Simulation summary

| formula | symmetry | functional | result |
|---|---|---|---|
| Cu₃Mg(OH)₆Cl₂ | P3̄m1, no. 164 | PBE+D3 | conventional cell volume (Z = 1) 192.8 Å³ |
| Ti3SnO8 | P2/m | r²SCANh | conventional cell volume (Z = 1) 128.6 Å³; volume per atom 10.72 Å³ |